We ran r2SCAN+U on MnF2 (Pbcn) (at 300 K) and found that its 100 × F<sub>cubic</sub>/F<sub>harmonic</sub> at classical thermal displacements is 23, its percent 4-phonon contribution to τ⁻¹ of heat-carrying phonons is 11 and its coherences' conductivity κ<sub>C</sub> as a percentage of total lattice thermal conductivity is 12.